r2SCAN+rVV10 predicts that TlAg2GaTe4 [I-4, No. 82] has a cell volume (16 atoms) of 517.0 Å³.
PET-OMat-S (machine-learned potential) gives La6InAgZn4 [I4/mmm] a unit cell volume (Z = 2) of 663.1 Å³ and a volume per atom of 27.63 Å³.
PET-MAD-S 1.6 (machine-learned potential) predicts that PbHg3Se2Te2 [R3m, No. 160] has a unit cell volume (hexagonal axes, 24 atoms) of 662.3 Å³.
DFT-r2SCAN gives Sc3Al4Ge2 [P-62m, No. 189] a volume of the conventional unit cell (Z = 1) of 161.4 Å³.
DFT-r2SCAN gives BaTaCu2As3 [P2221, No. 17] a unit cell volume (14 atoms) of 313.9 Å³ and a volume per atom of 22.42 Å³.
r2SCAN+D4 predicts that Ga2BiPO8 [Cmmm, No. 65] has a cell volume of 238.8 Å³ and a number of formula units Z of 2.
r2SCAN+rVV10 predicts that BiPtTiO6 [Pna21, No. 33] has a volume of the unit cell (36 atoms) of 426.6 Å³.
DFT-PBEsol gives ordered Hf0.5Zr0.5O2 [I-4m2, No. 119] a unit cell volume of 168.7 Å³ and a number of atoms in the cell of 12.
HSEsol predicts that CsSn2Cl5 [I4/mcm, No. 140] has a unit cell volume (Z = 4) of 965.4 Å³.
DFT-PBEsol gives IrNi5 [C2/m, No. 12] a volume of the unit cell of 132.8 Å³, a number of formula units Z of 2 and a volume per atom of 11.07 Å³.
DFT-PBEsol gives BeCd3S2Te2 [Fmm2, No. 42] a unit cell volume of 825.6 Å³ and a number of atoms in the cell of 32.
r2SCAN+U gives PbMnIrO6 [P-31c, No. 163] a cell volume V of 235.1 Å³ and a number of atoms in the cell of 18.
DFT-PBEsol gives Ti3Ni2Al4 [C222, No. 21] a conventional cell volume of 265.0 Å³, a number of atoms in the cell of 18 and a volume per atom of 14.72 Å³.
DFT-PBEsol gives Cu2SnTe3 [Imm2, No. 44] a cell volume of 335.5 Å³ and a number of formula units Z of 2.
DFT (LDA) predicts that InGaAlSb3 [P3m1, No. 156] has a conventional cell volume of 179.7 Å³ and a number of formula units Z of 1.
r2SCAN+D4 predicts that Co2VGa [Fm-3m] has a volume of the conventional unit cell (Z = 4) of 185.4 Å³ and a volume per atom of 11.59 Å³.